Calculated properties

FeVO4 (C2/m)
functional: AM05
remark: not the ground state
magnetic moment: 4.56 μB per formula unit

tetragonal Th₁₃O₁₄Te₁₂ (I4/mmm)
functional: r2SCAN+rVV10
total spin moment per formula unit: 0.00 μB